Computed values

With PBE, we obtain for ScNiGe in I4/mmm, No. 139 a volume of 20 Å³ per atom.
With r2SCAN+rVV10, we obtain for Pb2SnF6 in Pcc2, No. 27 a volume of 16 Å³ per atom.
Calculations on Bi2MnFeO6 in Cm, No. 8 with r2SCAN+U+rVV10 yield a volume of 13 Å³ per atom.
Calculations on Sr2Nb3O9 in P4/mmm, No. 123 with r2SCAN yield a volume of 14 Å³ per atom.
With r2SCAN, we obtain for PtAlSe in P21/c, No. 14 a volume of 19 Å³ per atom.
Calculations on KBa4Nb3S12 in P-1, No. 2 with r2SCAN+rVV10 yield a volume of 31 Å³ per atom.
Calculations on TaMo in Pm-3m with AM05 yield a volume of 16 Å³ per atom.
With r2SCAN, we obtain for Dy3CuGeS7 in P63, No. 173 a volume of 20 Å³ per atom.